DFT results

Task: estimate the r²SCAN+rVV10 result for In5AlS9 (P63cm).
Answer: magnetic moment 0.00 μB/formula unit

Task: estimate the r2SCAN result for Ba6Cu11F34 (P-1).
Answer: net moment 0.00 μB/formula unit

Q: What does vdW-DF2 give for alpha-Fe2O4Si?
A: The net magnetic moment is 0.01 μB per formula unit.

Task: estimate the r²SCAN+rVV10 result for cesium mercury phosphide (Cs4HgP2) (R-3m).
Answer: total magnetic moment 0.00 μB/formula unit